Simulation summary

Within r2SCAN+D3(BJ), ZrTe2Cl2 (C2/m) is found to have an average Te nearest-neighbor distance of 2.743 Å.